Calculations on Ag₂P₂O₇ (space group C2/c, No. 15) with r2SCAN yield an elastic constant (C46) of 11.6 GPa. With r2SCAN, we obtain for the Sc-Co-Ru compound Sc₂CoRu₃ (space group R3̄m, No. 166) an elastic constant (C11) of 271 GPa, an elastic constant (C12) of 184 GPa, an elastic constant (C13) of 113 GPa, an elastic constant (C33) of 292 GPa, an elastic constant (C44) of 56.2 GPa and an elastic constant (C14) of 17.4 GPa. With r²SCAN+rVV10 and r²SCAN, we obtain for Cd3BeTe4 (space group I-42m) an elastic constant (C11) of 62.6 GPa, an elastic constant (C12) of 39.0 GPa, an elastic constant (C13) of 39.1 GPa, an elastic constant (C33) of 60.9 GPa, an elastic constant (C44) of 24.1 GPa and an elastic constant (C66) of 24.7 GPa. Calculations on ScHf2Fe4Si4 (space group C2/m) with r2SCAN yield an elastic constant (C46) of -7.2 GPa. With r2SCAN, we obtain for Ta4Nb2C5 (space group C2/m) an elastic constant (C11) of 492 GPa, an elastic constant (C12) of 150 GPa, an elastic constant (C13) of 162 GPa, an elastic constant (C22) of 500 GPa, an elastic constant (C23) of 174 GPa and an elastic constant (C33) of 486 GPa. With r2SCAN, we obtain for phospham (space group P2₁2₁2₁, No. 19) an elastic constant (C11) of 159 GPa, an elastic constant (C12) of -25.9 GPa, an elastic constant (C13) of 44.2 GPa, an elastic constant (C22) of 140 GPa, an elastic constant (C23) of 76.5 GPa and an elastic constant (C33) of 165 GPa. With r2SCAN, we obtain for lanthanum ruthenium germanide (LaRuGe) (space group P4/nmm, No. 129) an elastic constant (C11) of 166 GPa, an elastic constant (C12) of 69.8 GPa, an elastic constant (C13) of 39.5 GPa, an elastic constant (C33) of 83.4 GPa, an elastic constant (C44) of 19.0 GPa and an elastic constant (C66) of 89.5 GPa. Calculations on the Mo-Ru compound MoRu₃ (space group Imm2, No. 44) with r2SCAN yield an elastic constant (C44) of 181 GPa, an elastic constant (C55) of 155 GPa and an elastic constant (C66) of 168 GPa.